{"formula": "monoclinic KPbBeBr5", "sg": "C2/c", "xc": "r2SCAN+rVV10", "DOS-weighted average of E − E_VBM over occupied Br 4p states [eV]": -1.86}
{"formula": "tetragonal Tl2CrCl5", "sg": "P4/mmm", "xc": "r2SCAN+U+rVV10", "DOS-weighted average of E − E_VBM over occupied Cl 3p states [eV]": -1.91}
{"formula": "monoclinic Lu4Po3S4", "sg": "C2/m", "xc": "r2SCAN+rVV10", "DOS-weighted average of E − E_VBM over occupied S 3p states [eV]": -3.06}
{"formula": "monoclinic CsTlHg2Cl6", "sg": "C2/c", "xc": "r2SCAN+rVV10", "DOS-weighted average of E − E_VBM over occupied Hg 5d states [eV]": -5.75, "Cl 3p PDOS per atom integrated over occupied states": 5.6, "DOS-weighted average of E − E_VBM over occupied Cl 3p states [eV]": -1.90}
{"formula": "Fr3InSb2", "sg": "Ibam", "xc": "r2SCAN+rVV10", "DOS-weighted average of E − E_VBM over occupied Sb 5p states [eV]": -1.07}
{"formula": "monoclinic PTeSe3", "sg": "P2_1/c", "xc": "r2SCAN+rVV10", "DOS-weighted average of E − E_VBM over occupied Se 4p states [eV]": -3.00}
{"formula": "monoclinic Ag5BiSe4", "sg": "C2/m", "xc": "DFT-r2SCAN", "DOS-weighted average of E − E_VBM over occupied Se 4p states [eV]": -3.07}
{"formula": "Ba3SnP3", "sg": "P21/c", "xc": "r2SCAN+rVV10", "DOS-weighted average of E − E_VBM over occupied P 3p states [eV]": -1.78}